MnBaF4 (space group Cmc2_1); PBE+U (remark: in its own antiferromagnetic order); magnetization M: 0.00 μ_B/atom
Mo3WSe6Te2 (space group Cm), neutral Va(Se) (site 6 of 6), periodic cell with 24 atoms; r²SCAN+rVV10; calculated max. energy gap near E_F: 0.366 eV; calculated E_gap (HOMO-LUMO): 0.366 eV
Zn2La3Ge (space group P-3m1); r²SCAN; CIELAB lightness L*: 80; colour parameter a*: 3; colour coordinate b*: 2; chroma C*: 4
YSi2(001) [I4_1/amd] on Pt(100) [Fm-3m]; r²SCAN+rVV10; W_sep: 5.93 J/m2; shortest distance across the interface: 2.35 Å; work function difference (YSi2 minus Pt): -1.32 eV